Simulation summary

Crystal, Symmetry, Case, Theory, E_b^exc of the direct-exciton ground state [eV], Lowest bright exciton energy [eV], Refractive index n at 589 nm with electron-hole interaction
PbTiF6, Fm-3m, -, HSE06+BSE, 2.325, 4.328, 1.772
Ge3CO8, P1, on the lattice of Si3CO8, HSE06+BSE, 1.369, 4.727, 1.743